DFT results

Formula, Symmetry, Functional, "κ_L along the highest-κ direction at 300 K (r2SCAN, BTE) [W/m·K]"
tetragonal Ag1 B1 O4 Zn2, I-42m, DFT-r2SCAN, 7.15